{"formula": "tetragonal ScMgZr2C", "sg": "P4/mmm", "xc": "DFT (r2SCAN)", "energy above hull [meV/atom]": 61, "cohesive energy [eV/atom]": 5.35, "states at Fermi level [per eV per atom]": 0.46, "unenhanced Sommerfeld coefficient [mJ/(mol K²)]": 5.45, "density [g/cm³]": 4.51}
{"formula": "Ca5P8", "sg": "C2/m", "xc": "DFT (r2SCAN)", "isochoric heat capacity (50 K) [J/(mol K)]": 52, "isochoric heat capacity (100 K) [J/(mol K)]": 153, "isochoric heat capacity (200 K) [J/(mol K)]": 252, "isochoric heat capacity (298 K) [J/(mol K)]": 287, "isochoric heat capacity (600 K) [J/(mol K)]": 315, "isochoric heat capacity (1000 K) [J/(mol K)]": 321}
{"formula": "rhombohedral ordered In0.5Ga0.5F3", "sg": "R-3", "xc": "DFT (r2SCAN)", "vibrational entropy (50 K) [J/(mol K)]": 7.2, "vibrational entropy (100 K) [J/(mol K)]": 25.6, "vibrational entropy (200 K) [J/(mol K)]": 63.6, "vibrational entropy (298 K) [J/(mol K)]": 94.0, "vibrational entropy (600 K) [J/(mol K)]": 156.8, "vibrational entropy (1000 K) [J/(mol K)]": 206.4}
{"formula": "tetragonal CaNiC", "sg": "P4_2/mmc", "xc": "PBEsol+DMFT", "electronic heat capacity coefficient γ [mJ/(mol K²)]": 2.832}
{"formula": "rhombohedral FePt2Al4", "sg": "R-3m", "xc": "DFT (r2SCAN)", "energy above hull [meV/atom]": 3, "cohesive energy [eV/atom]": 5.19, "states at Fermi level [per eV per atom]": 0.22, "unenhanced Sommerfeld coefficient [mJ/(mol K²)]": 3.64, "density [g/cm³]": 8.79, "formation energy with spin-orbit coupling [eV/atom]": -0.840}
{"formula": "monoclinic titanium triselenide (TiSe3)", "sg": "P2_1/m", "xc": "r2SCAN+rVV10, harmonic", "top of the phonon spectrum by r2SCAN [cm⁻¹]": 344, "vibrational entropy at 298 K by r2SCAN [J/(mol K)]": 138.4, "frequency of the most imaginary phonon by r2SCAN with dispersion forces (negative, or 0 if there is none) [cm⁻¹]": 0}
{"formula": "orthorhombic NiPTe", "sg": "Pbcn", "xc": "r2SCAN+rVV10", "energy above hull [meV/atom]": 137, "cohesive energy [eV/atom]": 3.87, "states at Fermi level [per eV per atom]": 0.27, "unenhanced Sommerfeld coefficient [mJ/(mol K²)]": 1.92, "density [g/cm³]": 6.40, "formation energy with spin-orbit coupling [eV/atom]": -0.207}
{"formula": "tetragonal MgSn4Te5", "sg": "I4/m", "case": "temperature: 300", "xc": "PET-OMAD, anharmonic (SCPH), at 300 K, on a structure that the potential relaxed and DFT didn't", "volume at 300 K by SCPH in a learned potential [Å³ per atom]": 30.55, "vibrational entropy at 300 K by SCPH in a learned potential [J/(mol K)]": 483}
{"formula": "tetragonal MgCdSn2As4", "sg": "I-4", "xc": "r2SCAN+rVV10", "isochoric heat capacity (50 K) [J/(mol K)]": 69.6, "isochoric heat capacity (100 K) [J/(mol K)]": 129.6, "isochoric heat capacity (200 K) [J/(mol K)]": 175.2, "isochoric heat capacity (298 K) [J/(mol K)]": 188.0, "isochoric heat capacity (600 K) [J/(mol K)]": 196.8, "isochoric heat capacity (1000 K) [J/(mol K)]": 198.4}
{"formula": "monoclinic VReSe3Te", "sg": "Pm", "xc": "PBEsol+DMFT", "electronic heat capacity coefficient γ [mJ/(mol K²)]": 4.944}
{"formula": "monoclinic Tl2Cr2GeTe6", "sg": "C2/m", "xc": "r2SCAN+rVV10", "energy above hull [meV/atom]": 45, "cohesive energy [eV/atom]": 3.15, "states at Fermi level [per eV per atom]": 0.29, "unenhanced Sommerfeld coefficient [mJ/(mol K²)]": 7.6, "density [g/cm³]": 6.93, "formation energy with spin-orbit coupling [eV/atom]": -0.284}
{"formula": "Sc3FeO", "sg": "Pm-3m", "case": "-1% biaxial strain in the (111) plane", "xc": "PBEsol+DMFT", "electronic heat capacity coefficient γ [mJ/(mol K²)]": 69.25}